Pca21 HfO2(110) on Fm-3m Au(110) by r2SCAN+rVV10 (remark: this method missed its lab check) -> film material's bulk k-value (static, out-of-plane) 20.6, bulk electronic dielectric constant of the film material normal to the interface 4.78